Calculated properties

Crystal; Space group; System; measured; Theory; Remark; Result
monoclinic KAgCrO4; P2_1/m; -; -; DFT-HSE06; -; theoretical energy band gap 3.06 eV
BaTi5O11; P21/c; -; static permittivity 42 (monoclinic, ceramic, microwave frequency); PBE+D3; -; ε(0) 55.8
trigonal SrCu2GeS4; P3_221; holes; -; HSE06+SOC; -; "Seebeck coefficient at room temperature and a carrier concentration of 1e+18 cm⁻³ 513 μV/K; Seebeck coefficient at room temperature and a carrier concentration of 1e+19 cm⁻³ 318 μV/K; Seebeck coefficient at room temperature and a carrier concentration of 1e+20 cm⁻³ 140 μV/K; Seebeck coefficient at room temperature and a carrier concentration of 1e+21 cm⁻³ 36 μV/K"
monoclinic hafnium dioxide; P2_1/c; fluorine-strontium pair (F_O–Sr_Hf); -; DFT-HSE06; "the host may rearrange around F_O–Sr_Hf(+2); a lower state of F_O–Sr_Hf(+2) may be missing"; spin magnetic moment in the +2 charge state 1 Bohr magnetons
Mn2AsTe2; R-3m; -; -; r2SCAN+rVV10; -; "real part of the dielectric function at 633 nm -5.4; optical dielectric constant (imaginary part, 633 nm) 14"
Ni9Se8; Fm-3m; -; -; DFT-r2SCAN; -; shortest Ni–Se bond length 2.30 Å
Sc3TaFe8; P-4m2; (113) surface; -; DFT-r2SCAN; -; surface energy σ 2.43 J m⁻²
monoclinic C7H6FNO4; C2/c; -; -; r2SCAN+rVV10; -; "vibrational Helmholtz energy A_vib at 50 K 190 meV per atom; vibrational Helmholtz energy A_vib at 100 K 189 meV per atom; vibrational Helmholtz energy A_vib at 200 K 183 meV per atom; vibrational Helmholtz energy A_vib at 298 K 173 meV per atom; vibrational Helmholtz energy A_vib at 600 K 124 meV per atom; vibrational Helmholtz energy A_vib at 1000 K 20 meV per atom"
tetragonal BaAu3Sb; P4/nmm; -; -; DFT-r2SCAN; -; "shear modulus 21 GPa; elastic modulus (E) 57 GPa"
rhombohedral elemental bismuth; R-3m; -; density 9.8 g/cm³ (native bismuth); rev-vdW-DF2; -; "density 9.68 g/cm³; density of states at the Fermi energy 0.11 per eV per atom"
tetragonal AgGaAl5; P4/mmm; -; -; DFT-HSE06; -; lowest optical phonon frequency at Γ (imaginary shown as negative) 75.16 cm^-1
hexagonal NbPtIn; P-62m; -; -; MACE-MPA-0 (machine-learned potential); -; volume per atom 17.8 Å3/atom